DFT results

V6Ni16Si7 G-phase by r2SCAN + spin-orbit coupling → m_orb(V) for M ∥ c -0.015 μ_B, local orbital moment on V for spin quantisation along the a axis -0.015 μ_B
Mo3As [Pm-3n] by HISS → calculated VBM–CBM gap 0.00 eV
layered perovskite Rb2MgF4, hole transport by r2SCAN + spin-orbit coupling (remark: The holes are so heavy that they may hop rather than move in bands, which the calculation assumes) → Seebeck coefficient at 600 K and a carrier concentration of 1e+18 cm⁻³ 926 μV K⁻¹, Seebeck coefficient at 600 K and a carrier concentration of 1e+19 cm⁻³ 728 μV K⁻¹, Seebeck coefficient at 600 K and a carrier concentration of 1e+20 cm⁻³ 530 μV K⁻¹, Seebeck coefficient at 600 K and a carrier concentration of 1e+21 cm⁻³ 332 μV K⁻¹
C7H10ClN3O3S [P-1, no. 2] by r2SCAN+rVV10 → mh* (5° from a) 1.9 m0, mh* (10° from b*) 3.2 m0
MnCu3 [I4/mmm] by r²SCAN → reflectance dip wavelength 510 nm, reflectivity at the dip wavelength 46 %
K2PdSb2 [Cmcm, no. 63], antimony-121 Mössbauer spectra by r2SCAN+rVV10 → Sb isomer shift relative to InSb -0.04 mm/s, antimony nuclear quadrupole coupling e²Qq -9.96 mm/s, main component Vzz of the EFG tensor at Sb 22.7 ×10²¹ V/m², η of the EFG at Sb 0.05
Na4Al3Si3O12(BH4) [P-43n, no. 218] by r²SCAN → shear modulus G 31.2 GPa, modulus of elasticity 79.0 GPa, Poisson's ratio ν 0.27, density 2.22 g/cc, bulk modulus 56.1 GPa, universal anisotropy factor AU 0.21
C4H20I8N2O4Sb2 [P21/c, no. 14] by r2SCAN shifted to the HSE06 gap + spin-orbit coupling → calculated optical absorption onset relative to Eg 0.03 eV, photon energy at which the direct absorption coefficient reaches 10 μm⁻¹ 2.65 eV, optical absorption coefficient for vertical transitions at a wavelength of 589 nm 0.00 per μm, theoretical maximum power conversion efficiency of a 0.5 μm thick solar cell from direct absorption 15.4 %
Zn5TeSe4 [I-4m2, no. 119], self-trapped hole (STH) by r²SCAN (remark: no self-trapped carrier was found) → polaron self-trapping energy 0.00 eV
In5Bi2Te (001) surface [Cm, no. 8], half a plane of In termination above Te by r2SCAN+rVV10 → work function 4.15 eV
CuScTiSe2S2 (110) surface [P4122, no. 91] by r²SCAN → surface energy 0.51 J/m^2
C8H10Cl6Mo2O5S [P-1] by r2SCAN+rVV10 → main component Vzz of the EFG tensor at S -6.13 ×10²¹ V/m², η of the EFG at S 0.64, absolute value of the nuclear quadrupole coupling constant of sulfur 10.3 MHz, highest-frequency S NQR line 5.48 MHz